Simulation summary

We ran r2SCAN on intermetallic LaNi₂Ir₃ (Amm2, #38) and found that its unit-cell volume (Z = 2) is 194.9 Å³.

When intermetallic CaTaNi₁₀ (Pmmm, #47) is calculated with r2SCAN, the cell volume V (12 atoms) is 151.6 Å³.

We ran MACE-MPA-0 (machine-learned potential) on MgZn₂Se₃ (magnesium zinc selenide) (Imm2, #44) and found that its cell volume is 298.3 Å³ and its number of formula units Z is 2.

When Hf₂Ni₂AlSb (hafnium nickel aluminum antimonide) (I4̄2d, #122) is calculated with PET-OMat-S (machine-learned potential), the unit cell volume (24 atoms) is 433.7 Å³.

When rock-salt ScSe (Fm-3m) is calculated with LDA+SOC, the volume of the unit cell is 152.3 Å³ and the number of formula units Z is 4.

When Pb₂CaWO₆ (lead calcium tungsten oxide) (Fm3̄m, #225) is calculated with PET-OMat-S (machine-learned potential), the conventional cell volume (Z = 4) is 593.7 Å³.

We ran PET-OMAD-S (machine-learned potential) on intermetallic HgSnBi₂ (I4̄2d, #122) and found that its conventional cell volume is 602.1 Å³ and its number of formula units Z is 4.

We ran r²SCAN+D3(BJ) on Ag₂HgSnSe₂S₂ (C2, #5) and found that its cell volume (16 atoms) is 412.7 Å³.